DFT results

MgCdZn$_{2}$Se$_{4}$ (space group Pm, No. 6) | DFT-PBE | volume of the unit cell (8 atoms): 206.9 Å³ | volume per atom: 25.86 Å³
barium triselenide (BaSe$_{3}$) (space group Cmcm, No. 63) | DFT-r2SCAN | volume of the unit cell: 548.9 Å³ | number of formula units Z: 4 | volume per atom: 34.31 Å³
dititanium nitride (Ti$_{2}$N) (space group Pmmn, No. 59) | DFT-PBEsol | volume of the unit cell: 73.18 Å³ | number of formula units Z: 2
sodium metaborate (NaBO$_{2}$) (space group Cc, No. 9) | DFT-PBEsol | volume of the unit cell: 210.6 Å³ | number of atoms in the cell: 16
VMoN$_{2}$ (space group Imm2, No. 44) | DFT-PBE | volume of the unit cell (8 atoms): 75.37 Å³
GaFeTa$_{2}$O$_{8}$ (space group Cm, No. 8) | DFT-r2SCAN | volume of the unit cell (24 atoms): 304.1 Å³ | volume per atom: 12.67 Å³
Ca$_{2}$SbCl (space group P3m1, No. 156) | PET-OMat-S (machine-learned potential) | volume of the unit cell (Z = 1): 139.0 Å³ | volume per atom: 34.76 Å³
HgCdTeS (space group Pmc2$_{1}$, No. 26) | r2SCAN+rVV10 | volume of the unit cell: 237.8 Å³ | number of atoms in the cell: 8 | volume per atom: 29.73 Å³